Calculated properties

HfSi₂Ti [Pmn2₁] by GGA-PBEsol => cell volume 124.8 Å³, number of formula units Z 2